DFT results

Formula & Symmetry & System & Method & Remark & Highest power factor over relaxation time (300 K) [×10¹⁰ W/(m K² s)] & Highest power factor over relaxation time (600 K) [×10¹⁰ W/(m K² s)] & Highest power factor over relaxation time (900 K) [×10¹⁰ W/(m K² s)] \\
\hline
CsTaP2O8 & C2/m, no. 12 & valence-band holes & r2SCAN + spin-orbit coupling & The holes are so heavy that they may hop rather than move in bands, which the calculation assumes & 7.4 & 9.3 & 9.9 \\
Ba2SiTe4 & P2_1/m, no. 11 & valence-band holes & HSE06 + spin-orbit coupling & - & 4.8 & 13 & 20 \\